Computed values

compound & symmetry & method & result \\
\hline
AlPt5P & P4/mmm & PET-OMat-S (machine-learned potential) & unit cell volume (7 atoms) 106.9 Å³ \\
CePdAl3 & I4mm & r²SCAN & unit cell volume 194.8 Å³; number of atoms in the cell 10 \\
SmRhPb & P-62m & r²SCAN & unit cell volume 202.7 Å³; number of formula units Z 3 \\
In$_3$Ga$_3$As$_2$PSb$_3$ & #6 & GGA-PBEsol & volume of the conventional unit cell 334.8 Å³; number of atoms in the cell 12 \\
1T-vanadium(IV) selenide & - & rev-vdW-DF2 & unit cell volume 59.12 Å³; number of formula units Z 1; volume per atom 19.71 Å³ \\
orthorhombic VCrAs2 & Pmc2_1 & MACE-MPA-0 (machine-learned potential) & cell volume V 121.0 Å³; number of atoms in the cell 8; volume per atom 15.13 Å³ \\
BaCaGdBiO$_6$ & #2 & r²SCAN & unit cell volume 305.0 Å³; number of atoms in the cell 20 \\
La4Pd3Cu & Pmm2 & r²SCAN & unit cell volume (8 atoms) 204.6 Å³ \\
Mg4ZnCdO6 & Pm & HSE & unit cell volume 121.0 Å³; number of formula units Z 1; volume per atom 10.09 Å³ \\
InGa$_2$AlAs$_4$ & #82 & r²SCAN & cell volume (16 atoms) 385.4 Å³ \\
CsO3Cl & Pmn21 & GGA-PBE & volume of the unit cell 213.0 Å³; number of atoms in the cell 10; volume per atom 21.30 Å³ \\
TaGe & F-43m & r²SCAN & unit cell volume (8 atoms) 196.4 Å³ \\